I4/mmm Ca4Bi2O(001) with a Fm-3m ThN(100) overlayer by r2SCAN+rVV10 (remark: this method failed a lab check: work of separation) => ideal work of separation 0.882 J/m^2
Cs3Y2NpS6 [C2/m] by r2SCAN+rVV10 => V/N 29.2 Å3/atom